We ran r²SCAN+rVV10 on AgGaTe2 (space group R3m) (at 300 K) (remark: metallic, and in good metals electrons carry most of the heat; the lattice part leaves out scattering by electrons, so may be too high) and found that its grain-interior phonon thermal conductivity parallel to a at 100 nm grain size is 1.2 W m-1 K-1, its lattice contribution to the thermal conductivity along b within one grain of size 100 nm is 1.2 W m-1 K-1 and its lattice thermal conductivity along the c axis within a single 100 nm grain is 0.70 W m-1 K-1. We ran r²SCAN shifted to the HSE06 gap on triclinic WSrN3 (space group P1) and found that its computed absorption onset energy minus bandgap is 0.23 eV, its energy at which direct absorption first reaches 10 per micrometre is 2.37 eV, its α_direct at λ = 589 nm is 0.00 per μm and its ideal solar cell efficiency for a 0.5 μm thick absorber with direct absorption only is 15.6 %. When GaAsO4 (space group P6222) is calculated with r²SCAN, the ε_misfit on Si(111) (best match with symmetry retained) is 17.9 %, the misfit strain ε on Si(111) (optimal simple match with symmetry preserved) is 23.2 % and the misfit strain for the best simple lattice match to Si(111) is 23.2 %. When tetragonal GaRuMg2Sr (space group P4/mmm) is calculated with r²SCAN, the hyperbolic window width is 0.00 eV and the avg. Im ε_inter for λ from 800 to 2500 nm is 5.3. We ran GGA-PBEsol on monoclinic Sr5BaSSe3Te2 (space group Cm) and found that its average high-frequency dielectric constant is 5.671 and its long-wavelength index of refraction (isotropic average) is 2.381. We ran r²SCAN on cubic Ni2CuS4 (space group Fd-3m) and found that its logarithmic volume derivative of the magnetic moment is 1.80 and its bulk modulus is 110 GPa. When monoclinic Tm15S22 (space group C2/m) is calculated with r²SCAN, the elastic stiffness C11 is 134 GPa, the elastic stiffness C12 is 43.3 GPa, the elastic stiffness C13 is 60.3 GPa, the elastic stiffness C22 is 147 GPa, the elastic stiffness C23 is 51.4 GPa and the elastic stiffness C33 is 156 GPa. When the orthorhombic Pb2SrF6(001) surface (space group Immm) (slab thickness = 12.4 Å) is calculated with GGA-PBEsol, the valence band maximum below the vacuum level is 6.2 eV. We ran HSE06 with spin–orbit coupling on valence-band holes in trigonal ScAgSe2 (space group P-3m1) and found that its peak thermoelectric power factor per relaxation time at 300 K is 26 ×10¹⁰ W/(m K² s), its peak thermoelectric power factor per relaxation time at 600 K is 64 ×10¹⁰ W/(m K² s) and its peak thermoelectric power factor per relaxation time at 900 K is 100 ×10¹⁰ W/(m K² s). We ran r²SCAN with spin–orbit coupling on C20H11Br2NO2 (space group P-1) and found that its band gap Eg including spin-orbit coupling (r2SCAN) is 1.92 eV. When interstitial hydrogen in monoclinic AgRb2As3Se6 (space group P2_1/c) is calculated with HSE, the E(+1/−1) - E_VBM is 1.09 eV and the E_CBM - E(+1/−1) is 1.05 eV. When the β-CrRbCl3(100) surface (space group C2/m) (slab thickness = 6.0 Å) is calculated with HSE (remark: not the ground state), the valence band maximum below the vacuum level is 5.1 eV.